- MgNi$_{3}$P$_{2}$ [C2/m, #12]: DFT (r2SCAN) magnetic moment 0.00 μB per formula unit
- TiIrCo$_{4}$ [F-43m, #216]: DFT-LDA total magnetic moment 5.99 μB per formula unit